First-principles data

Crystal, Symmetry, System, Method, Result
Ac2MgIrO6, "P2_1/c, #14", -, r2SCAN meta-GGA, mean Bader charge (Mg) 1.76 e; mean Bader charge (Ac) 2.27 e; mean Bader charge (Ir) 1.69 e; mean Bader charge (O) -1.33 e
Ca2MoNi3P4, "P-4m2, #115", -, r2SCAN meta-GGA, mean Bader charge (Ca) 1.39 e; mean Bader charge (Mo) 0.62 e; mean Bader charge (Ni) -0.10 e; mean Bader charge (P) -0.78 e
C24H19NO5S, P1, -, r2SCAN+rVV10, energy above hull 296 meV/atom; cohesive energy 5.13 eV/atom; density 1.50 g/cm³
Rb3Sb2I6Br3, P-3m1, -, r2SCAN+rVV10, energy above hull 23 meV/atom; cohesive energy 2.58 eV/atom; density 4.30 g/cm³; formation energy with spin-orbit coupling -1.046 eV/atom
NiAgCu2Al6, "P3m1, #156", "(11-20)-oriented surface, 8.3 Å slab", vdW-DF3-opt1, density of states within about 0.2 eV of the Fermi level 0.261 states/eV per atom
CeI2Br6, "C2/c, #15", -, HSE06 hybrid DFT, theoretical least direct gap 1.17 eV; theoretical band gap with spin-orbit coupling 0.82 eV; theoretical least direct gap with spin-orbit coupling 0.82 eV
CaMgPtGa2, "Imm2, #44", -, r2SCAN meta-GGA, nearest neighbours (Pt–Ga) 2.46 Å; nearest neighbours (Mg–Pt) 2.60 Å; nearest neighbours (Ca–Ga) 3.21 Å
LaFe6Ga6, "Immm, #71", -, r2SCAN meta-GGA, states at the Fermi level 0.61 per eV per atom
Zr2PtNiSi4, "Cmc2_1, #36", "(001) biaxial strain, ε_∥ = +2.25%, ε_⊥ = 0", DFT (PBEsol), "density of states within about 0.4 eV of the Fermi level 0.507 states/eV per atom; energy relative to the unstrained cell 15.96 meV/atom; mean in-plane stress, positive in tension 6.931 GPa"
SrGeTeO6, P312, -, r2SCAN+D3(BJ)-ATM, energy of formation -2.01 eV per atom
TaO2Br, Im-3, -, r2SCAN meta-GGA, "electronic permittivity 3.99; lowest optical vibration at Γ 38 cm⁻¹; highest vibration at Γ, with the longitudinal shift 953 cm⁻¹; mean frequency of the polar vibrations 145 cm⁻¹"
AgScHfS4, "Imma, #74", holes, HSE06 + spin-orbit coupling, "highest power factor over relaxation time (with a coefficient of at least 100 microvolt per K, 300 K) 8.6 ×10¹⁰ W/(m K² s)"
TbH2Br, "R-3m, #166", -, r2SCAN and r2SCAN+rVV10, electronic permittivity 5.07; ionic permittivity 4.71; refractive index 2.25; birefringence 0.319; reflectance below the gap 0.148; electronic polarisability 8.62 Å³ per formula unit
W2Ir9Pd, "P4/mmm, #123", -, r2SCAN meta-GGA, states at the Fermi level 0.56 per eV per atom
CaNiF6, "R-3, #148", -, r2SCAN+U, energy of formation -2.59 eV per atom
Ag2O (100) [Pn-3m] on top of BaCl2 (100) [Pnma], -, -, r2SCAN+rVV10 with HSE06 band edges, valence offset (film less substrate) 2.08 eV; conduction offset (film less substrate) -3.14 eV